DFT results

crystal  space group  system  functional  remark  result
Fm-3m Co2FeAl(100) on Cmcm AgCuS(010)  -  -  r2SCAN+rVV10  -  shortest distance across 2.20 Å; interface dipole -0.77 eV
Sc₂Ni  Fd-3m, No. 227  -  DFT (r2SCAN)  -  net magnetic moment 0.00 μB/atom
Hg2ZnS3  Cmc21  self-trapped electron  DFT (r2SCAN)  no self-trapped carrier was found  trapping energy 0.00 eV
rhombohedral CoZrF₆  R-3, No. 148  -  r2SCAN+U  -  hole mass (along c) 33 m_e